First-principles data

r2SCAN run on NiSnTe (Pmn2_1) finished: per-atom electron population of the occupied Te(5s) states = 1.8, occupied Te 5s band center relative to the Fermi level = -11.87 eV, per-atom electron population of the occupied Te(5p) states = 4.3, occupied Te 5p band center relative to the Fermi level = -3.63 eV
r2SCAN run on LiPuZrS4 (Imma) finished: per-atom electron population of the occupied Pu(6d) states = 2.0, per-atom electron population of the occupied Pu(5f) states = 5.3, occupied Pu 5f band center relative to the Fermi level = -1.00 eV, per-atom electron population of the occupied Zr(4d) states = 2.5, per-atom electron population of the occupied S(3p) states = 4.7, occupied S 3p band center relative to the Fermi level = -3.44 eV
r2SCAN run on Y2Ni4Ge3P (P4mm) finished: per-atom electron population of the occupied Y(4d) states = 2.2, occupied Y 4d band center relative to the Fermi level = -2.94 eV, per-atom electron population of the occupied Ni(3d) states = 8.9, occupied Ni 3d band center relative to the Fermi level = -2.16 eV, per-atom electron population of the occupied Ge(4s) states = 1.4, occupied Ge 4s band center relative to the Fermi level = -9.45 eV
r2SCAN+rVV10 run on MnGeAsO (P4/nmm) finished: per-atom electron population of the occupied As(4s) states = 1.8, occupied As 4s band center relative to the Fermi level = -10.26 eV, per-atom electron population of the occupied As(4p) states = 3.7, occupied As 4p band center relative to the Fermi level = -2.37 eV, per-atom electron population of the occupied O(2p) states = 4.9, occupied O 2p band center relative to the Fermi level = -4.80 eV
r2SCAN run on orthorhombic FeSe2 finished: per-atom electron population of the occupied Fe(3d) states = 6.9, DOS-weighted average of E − E_VBM over occupied Fe 3d states = -1.40 eV, per-atom electron population of the occupied Se(4p) states = 4.3, DOS-weighted average of E − E_VBM over occupied Se 4p states = -4.21 eV
r2SCAN run on ZnSn3(P2O7)2 (P2_1/c) finished: per-atom electron population of the occupied Zn(3d) states = 9.9, DOS-weighted average of E − E_VBM over occupied Zn 3d states = -6.37 eV, per-atom electron population of the occupied Sn(5s) states = 1.6, DOS-weighted average of E − E_VBM over occupied Sn 5s states = -4.42 eV, per-atom electron population of the occupied Sn(5p) states = 1.1, DOS-weighted average of E − E_VBM over occupied Sn 5p states = -4.50 eV
r2SCAN run on Y5Ru4Ga (P4/mmm) finished: per-atom electron population of the occupied Y(4d) states = 2.0, occupied Y 4d band center relative to the Fermi level = -1.81 eV, per-atom electron population of the occupied Ru(4d) states = 7.5, occupied Ru 4d band center relative to the Fermi level = -1.47 eV, per-atom electron population of the occupied Ga(4s) states = 1.2, occupied Ga 4s band center relative to the Fermi level = -6.23 eV
r2SCAN run on Sr4HgSn2 (R-3m) finished: per-atom electron population of the occupied Hg(5d) states = 10, DOS-weighted average of E − E_VBM over occupied Hg 5d states = -7.67 eV, per-atom electron population of the occupied Sn(5s) states = 1.7, DOS-weighted average of E − E_VBM over occupied Sn 5s states = -6.65 eV, per-atom electron population of the occupied Sn(5p) states = 4.4, DOS-weighted average of E − E_VBM over occupied Sn 5p states = -1.12 eV